First-principles data

- amorphous 72.6ZnO·18.5In$_2$O$_3$·8.9Ga$_2$O$_3$: r²SCAN+rVV10 (remark: a learned potential made the glass; this method failed its lab check; its conductivities tend to be low) κ$_{AF}$(100 K) 0.466 W/(m·K), κ$_{AF}$(150 K) 0.596 W/(m·K), κ$_{AF}$(200 K) 0.682 W/(m·K), κ$_{AF}$(250 K) 0.740 W/(m·K), κ$_{AF}$(400 K) 0.826 W/(m·K), κ$_{AF}$(500 K) 0.851 W/(m·K)
- amorphous Si$_{0.95}$Al$_{0.05}$O$_{0.208}$N$_{1.178}$: r²SCAN+rVV10 (remark: a learned potential made the glass; this method failed its lab check; its conductivities tend to be low) κ$_{AF}$(600 K) 1.73 W/(m·K)
- amorphous 49.5Nb$_2$O$_5$-33.9Ta$_2$O$_5$-16.5HfO$_2$ (mol%): r²SCAN+rVV10 (remark: a learned potential made the glass; this method failed its lab check; its conductivities tend to be low) κ$_{AF}$(600 K) 0.825 W/(m·K)
- amorphous 69.8ZrO$_2$-26TiO$_2$-4.2Ta$_2$O$_5$ (mol%): r²SCAN+rVV10 (remark: a learned potential made the glass; this method failed its lab check; its conductivities tend to be low) κ$_{AF}$(100 K) 0.474 W/(m·K), κ$_{AF}$(150 K) 0.692 W/(m·K), κ$_{AF}$(200 K) 0.851 W/(m·K), κ$_{AF}$(250 K) 0.964 W/(m·K), κ$_{AF}$(400 K) 1.14 W/(m·K), κ$_{AF}$(500 K) 1.20 W/(m·K)
- amorphous 61.3Al$_2$O$_3$-29ZrO$_2$-9.7SiO$_2$ (mol%): r²SCAN+rVV10 (remark: a learned potential made the glass; this method failed its lab check; its conductivities tend to be low) κ$_{AF}$(100 K) 0.501 W/(m·K), κ$_{AF}$(150 K) 0.776 W/(m·K), κ$_{AF}$(200 K) 0.987 W/(m·K), κ$_{AF}$(250 K) 1.14 W/(m·K), κ$_{AF}$(400 K) 1.41 W/(m·K), κ$_{AF}$(500 K) 1.49 W/(m·K)